* triclinic Cu3AuS2 [P1]: DFT (r2SCAN) Cu phonon band center 123 1/cm, Au phonon band center 75 1/cm, S phonon band center 288 1/cm
* triclinic Sm2Co(SO4)2(TeO3)2 [P-1]: r2SCAN+U Sm phonon band center 136 1/cm, Co phonon band center 214 1/cm, Te phonon band center 185 1/cm, S phonon band center 685 1/cm, O phonon band center 474 1/cm
* NiAu2GaO6 [C2/c]: r2SCAN+U Ni phonon band center 296 1/cm, Au phonon band center 160 1/cm, Ga phonon band center 203 1/cm, O phonon band center 484 1/cm
* Na2SnO3 [C2/c]: DFT (r2SCAN) Na phonon band center 219 1/cm, Sn phonon band center 209 1/cm, O phonon band center 424 1/cm